DFT results

We ran r²SCAN with spin–orbit coupling on B₉Cs₂HgSe₉ in #2 and found that its valence-band spin splitting is 0.00 meV, its valence-band spin-splitting strength α_v is 0.00 eV Å, its spin splitting of the conduction band is 0.00 meV and its coefficient α of the linear-in-k spin splitting in the conduction band is 0.00 eV Å.
When Al₂AsIn₄Sb₅ in #156 is calculated with PET-OMat-S (machine-learned potential), the cell volume per atom is 33.2 Å^3/atom.
When B₅Be₆CsNa₂O₁₅ in #5 is calculated with r2SCAN meta-GGA (remark: signs depend on the cell's orientation), the ionic contribution to the Pockels coefficient r22 is 0.12 pm/V, the ionic contribution to the Pockels coefficient r43 is -0.03 pm/V, the ionic contribution to the Pockels coefficient r32 is -0.07 pm/V, the ionic contribution to the Pockels coefficient r61 is -0.20 pm/V, the ionic contribution to the Pockels coefficient r63 is 0.02 pm/V and the ionic contribution to the Pockels coefficient r52 is 0.00 pm/V.
We ran r2SCAN meta-GGA on the Mo₅Ta₃ (011) surface in #71 (terminated by half a plane of Ta over Mo, Mo, Ta, Mo and Ta) and found that its specific surface energy is 3.29 J/m².